Simulation summary

According to r²SCAN+D3(BJ), ScAlTe3 in P3m1 has a density of 4.803 g/cm³, a mean distance to the nearest neighbour of 2.748 Å, a lattice constant a of 4.139 Å, a lattice constant c of 10.60 Å and a mean distance from the Al site to its 6 nearest neighbours of 2.839 Å. At the r²SCAN level, Fe2Na2OSe2 in I4/mmm shows a density of 4.51 g/cm³ and a cohesive energy of 3.82 eV/atom. According to r²SCAN, Hf2CH2 in P-3m1 has a density of 12.12 g/cm³, an energy above competing phases of -137 meV/atom, a cohesive energy of 5.89 eV/atom and a states at Fermi level of 0.11 per eV per atom. At the r²SCAN level, RhRuCs2H6 in P-3m1 shows a density of 4.57 g/cm³, a cohesive energy of 2.90 eV/atom and a states at Fermi level of 0.09 per eV per atom. At the r²SCAN level, YMn4In in F-43m shows a density of 6.39 g/cm³, a cohesive energy of 3.35 eV/atom and a states at Fermi level of 0.475 per eV per atom. In experiments on PbCsF3 (Pm-3m), the density is 6 g/cm³. According to r²SCAN, cubic perovskite PbCsF3 has a density of 5.84 g/cm³, an energy above competing phases of 12 meV/atom and a cohesive energy of 3.92 eV/atom. According to PBE, PbLi2F6 in P-31m has a density of 5.15 g/cm³, an energy above competing phases of -81 meV/atom and a cohesive energy of 3.87 eV/atom. According to r²SCAN+U, double perovskite MoMnBa2O6 in Fm-3m has a density of 6.28 g/cm³ and an energy above competing phases of -41 meV/atom. At the r²SCAN level, CsBaF3 in R-3 shows a density of 4.14 g/cm³ and a cohesive energy of 4.65 eV/atom. According to r²SCAN, TiHfLiO4 in Imma has a density of 5.95 g/cm³, an energy above competing phases of 107 meV/atom and a cohesive energy of 6.60 eV/atom. At the r²SCAN level, GaVRu2 in P4/mmm shows a density of 10.06 g/cm³, an energy above competing phases of 26 meV/atom, a cohesive energy of 5.55 eV/atom and a states at Fermi level of 0.10 per eV per atom. According to r²SCAN, IrFe in Pm-3m has a density of 15.41 g/cm³, an energy above competing phases of -58 meV/atom, a cohesive energy of 6.09 eV/atom and a states at Fermi level of 0.24 per eV per atom. At the PBE level, Fe2O5C in Amm2 shows a density of 2.74 g/cm³, an energy above competing phases of 106 meV/atom and a cohesive energy of 5.36 eV/atom. According to PBE, Cs2Pt3Se4 in Fmmm has a density of 6.85 g/cm³, an energy above competing phases of -21 meV/atom and a cohesive energy of 3.89 eV/atom. At the r²SCAN level, ordered Mg3.5Hg0.5Ta2O9 in P3 shows a density of 6.86 g/cm³, an energy above competing phases of 27 meV/atom and a cohesive energy of 6.08 eV/atom. According to r²SCAN, Al2FeB2 in Fmmm has a density of 4.10 g/cm³, an energy above competing phases of 380 meV/atom, a cohesive energy of 4.66 eV/atom and a states at Fermi level of 0.28 per eV per atom. According to r²SCAN, Rb5Cd2Tl11 in Amm2 has a density of 7.28 g/cm³, an energy above competing phases of -18 meV/atom, a cohesive energy of 1.76 eV/atom and a states at Fermi level of 0.25 per eV per atom. At the r²SCAN level, NbLiF6 in C2221 shows a density of 2.80 g/cm³ and a cohesive energy of 5.01 eV/atom. At the r²SCAN+U level, NiTiO5P in C2/c shows a density of 4.02 g/cm³. At the r²SCAN level, YCu4In in F-43m shows a density of 8.22 g/cm³, an energy above competing phases of -28 meV/atom, a cohesive energy of 3.99 eV/atom and a states at Fermi level of 0.04 per eV per atom. At the r²SCAN level, Pd2CaP2 in I4/mmm shows a density of 6.28 g/cm³, a cohesive energy of 4.34 eV/atom and a states at Fermi level of 0.348 per eV per atom. Experiment gives WTe2 (orthorhombic, Pmn21) a density of 9.43 g/cm³ (298 K). According to r²SCAN+D4, 2H-WTe2 in P63/mmc has a density of 9.38 g/cm³ and an energy above competing phases of 31 meV/atom. According to r²SCAN, Cs2O7Cl in Imm2 has a density of 3.56 g/cm³, an energy above competing phases of 49 meV/atom and a cohesive energy of 2.97 eV/atom. At the r²SCAN+rVV10 level, NbNi2Se3 in P21/m shows a density of 6.45 g/cm³, an energy above competing phases of 17 meV/atom, a cohesive energy of 4.74 eV/atom and a states at Fermi level of 0.59 per eV per atom. According to r²SCAN, MoNb2Ti in F-43m has a density of 8.09 g/cm³, an energy above competing phases of 76 meV/atom, a cohesive energy of 5.79 eV/atom and a states at Fermi level of 1.44 per eV per atom. At the r²SCAN+rVV10 level, MgPuO2(OH)4·2H2O in P-1 shows a density of 4.26 g/cm³, an energy above competing phases of 9 meV/atom and a cohesive energy of 4.27 eV/atom. According to r²SCAN+rVV10, AuKSe2 in P4/mbm has a density of 6.09 g/cm³, an energy above competing phases of -54 meV/atom and a cohesive energy of 3.22 eV/atom. At the r²SCAN level, Heusler InNi2Sc shows a density of 7.65 g/cm³, an energy above competing phases of 0 meV/atom, a cohesive energy of 4.39 eV/atom and a states at Fermi level of 0.58 per eV per atom. At the r²SCAN level, scheelite-type BiLiF4 shows a density of 6.23 g/cm³, an energy above competing phases of -1 meV/atom and a cohesive energy of 4.03 eV/atom. In experiments on Zr3N4 (phase not stated), the density is 5.9 g/cm³. At the r²SCAN level, Zr3N4 in P2/c shows a density of 5.72 g/cm³, an energy above competing phases of 101 meV/atom and a cohesive energy of 6.88 eV/atom. According to r²SCAN, Mo2LiSbO8 in C2/c has a density of 5.09 g/cm³, an energy above competing phases of 4 meV/atom and a cohesive energy of 5.20 eV/atom. According to r²SCAN, RuLiO3 in R32 has a density of 5.06 g/cm³ and a cohesive energy of 4.72 eV/atom.